Li3YBi2Se6 [No. 12] by hybrid DFT (HSE06) -> calculated bandgap 2.24 eV
Mg2NCl [P63/mmc] by GW (G0W0 from PBE) -> calculated bandgap 3.81 eV
alpha-germanium monotelluride [No. 160] by DFT-PBE -> calculated bandgap 0.56 eV [measured: optical gap 0.8 eV (crystalline, approximate absorption edge, probably Burstein-shifted above the true gap)]
ScIn2GaN4 [No. 12] by MS0 -> calculated bandgap 1.06 eV
ReNiB2 [No. 38] by optB88-vdW+SOC -> calculated bandgap 0.00 eV
Nd2Sm2NICl4 [No. 12] by hybrid DFT (HSE06) (remark: 4f levels left out) -> calculated bandgap 0.00 eV
Y3Au4Al2 [No. 38] by DFT (r2SCAN) -> calculated bandgap 0.00 eV
MgBe2Zn2Se5 [No. 160] by hybrid DFT (HSE06) -> calculated bandgap 3.11 eV
Li9BiSb2 [No. 71] by evGW@r²SCAN (remark: doubtful: the k-mesh, or the interpolation on it, may be too coarse) -> calculated bandgap 1.17 eV
CoIrSb2 [No. 164] by hybrid DFT (HSE06) -> calculated bandgap 0.00 eV
PuAl2 [P6/mmm] by DFT (r2SCAN) (remark: not the ground state; doubtful: it relaxed to a cell whose proportions differ from the given one's by over 8%) -> calculated bandgap 0.00 eV [measured: PuAl2 (MgCu2 type, Fd-3m): band gap 0 eV (metallic, no gap)]
NbCo4Ti5 [No. 123] by DFT (LDA) -> calculated bandgap 0.00 eV
MnAu6Ga [No. 12] by DFT (r2SCAN) -> calculated bandgap 0.00 eV
Cs2PuBr2Cl4 [No. 139] by hybrid DFT (HSE06) -> calculated bandgap 2.82 eV
In2Sn2Te5 [C2/m] by hybrid DFT (HSE06) -> calculated bandgap 0.33 eV
CrSn(PO4)2 [No. 11] by hybrid DFT (HSE06) -> calculated bandgap 1.83 eV
Au5Al2 [No. 15] by DFT-PBEsol -> calculated bandgap 0.00 eV [measured: Au5Al2 (orthorhombic): band gap 0 eV (metallic, no gap)]
CdAl2B28 [P1] by hybrid DFT (HSE06) -> calculated bandgap 1.32 eV
In2SnI4 [No. 12], at 1 GPa by hybrid DFT (HSE06) -> calculated bandgap 1.26 eV
Mn3SbO8 [P63mc] by r²SCAN+U -> calculated bandgap 0.00 eV
BeCd2ZnAs8 [P-1] by hybrid DFT (HSE06) -> calculated bandgap 0.95 eV
B20 rhodium silicide [No. 198] by DFT (r2SCAN) -> calculated bandgap 0.00 eV
In2AlVO6 [R3] by r²SCAN+U -> calculated bandgap 1.34 eV
Al3B2Sb5 [No. 160] by PBE0+SOC -> calculated bandgap 0.70 eV